Formula; Space group; Method; Result
SnIn4; C2/m, #12; PET-OMAD-S (machine-learned potential); unit cell volume (Z = 2) 257.7 Å³
ScCdCuTl2Te4; P3m1, #156; DFT (r2SCAN); "unit cell volume (9 atoms) 282.2 Å³; volume per atom 31.35 Å³"
CoAs2P2; P21/c; DFT-PBE; "conventional cell volume (10 atoms) 162.7 Å³; volume per atom 16.27 Å³"
Cs2PbSbF; R3m; r²SCAN+rVV10; unit cell volume (hexagonal axes, Z = 3) 537.2 Å³
LiSn; Pm-3m; DFT (r2SCAN); volume of the conventional unit cell (Z = 1) 40.10 Å³
bixbyite-type thulium(III) sulfide; -; RPBE; unit cell volume (Z = 16) 2038 Å³
AgTi; P4/nmm, #129; DFT-PBEsol; "cell volume V 65.55 Å³; number of atoms in the cell 4; volume per atom 16.39 Å³"
ordered Rb0.5Li0.5NO3; I-42d, #122; DFT (r2SCAN); cell volume V (40 atoms) 598.8 Å³